- ordered Ga0.5Al0.5BN2 (space group R3m), biaxially strained by +2% in the (0001) plane: mBEEF volume 8.6 Å³ per atom
- Ca2Pd3O8 (space group C2/m): r2SCAN+U magnetic moment 0.00 μB per atom
- BaMnGa3 (space group Pm-3m), double counting: fixed, bands: pbesol, kelvin: 600: PBEsol+DMFT at 600 K with a fixed double counting magnetic ions' share of the states at the poorer edge of the gap by DMFT, taken as 0 if there is no gap or a wide band sets it 0.00 %
- BaSrMg6 (space group Amm2): r²SCAN unscreened plasma energy of free electrons 3.40 eV, least unscreened plasma energy over polarisations 3.30 eV, lowest plasmon 9.23 eV, plasmonic quality −ε1/ε2 at 633 nm 1.8, sunlight absorbed by an opaque piece 25 %, daylight through a 10 nm film 44 %
- Ca2CdTeO6 (space group P2_1/c): r2SCAN+rVV10 bulk modulus 138 GPa
- Rb2LiPS4 (space group Fddd): HSE calculated least direct gap 3.89 eV, calculated band gap with spin-orbit coupling 3.84 eV
- LaNiO3 (space group Pm-3m): RPA@r2SCAN energy relative to the R-3c structure 34.92 meV/atom
- Na2CaVCl6 (space group R3): HSE sizes of the largest moments within atomic spheres (V) 2.54 μB
- CaLa5N6 (space group C2/m): r²SCAN field gradient Vzz (Ca) -1.77 ×10²¹ V/m², field gradient's asymmetry (Ca) 0.09, quadrupole coupling size (Ca) 1.74 MHz, highest NQR line (Ca) 0.373 MHz
- non-crystalline Si0.64Ca0.23Zr0.13O0.812N0.638: r2SCAN+rVV10 (remark: a learned potential made the glass) density 3.273 g/cm³, Young's modulus 123.047 GPa, mean coordination of the cations 4.738, mean bond length 1.993 Å, formation energy -2.295 eV/atom
- CuGa5O8 (space group F-43m): r²SCAN bulk over shear modulus 2.91, longitudinal sound speed 6.65 km/s, transverse sound speed 3.23 km/s, mean sound speed 3.63 km/s, Debye temperature 496 K, minimum lattice thermal conductivity 1.5 W/(m K)
- Sm3AuO6 (space group P-1): r²SCAN (remark: without LO-TO splitting) highest zone-center phonon 638 cm⁻¹
- Ba2TaAs3 (space group Cmce): r2SCAN+rVV10 shifted to the HSE06 gap refractive index at long wavelengths 3.44, electronic permittivity 11.8, refractive index at 589 nm 3.53, birefringence at long wavelengths 0.721, birefringence at 589 nm 1.226, onset of direct absorption at 1 per μm 0.68 eV
- Cs5TlI6 (space group C2/m): r2SCAN+rVV10 band centre from the valence band top (filled shells, I 5p) -0.71 eV
- Y2B5 (space group C2/c): r²SCAN electrons per atom (filled shells, Y 4d) 1.9, band centre from the Fermi level (filled shells, Y 4d) -2.99 eV, electrons per atom (filled shells, B 2p) 2.5, band centre from the Fermi level (filled shells, B 2p) -4.77 eV
- Fr2NaLiSe2 (space group P-4m2), +3% uniaxial strain along [100], other dimensions held: TASK calculated band gap 4.14 eV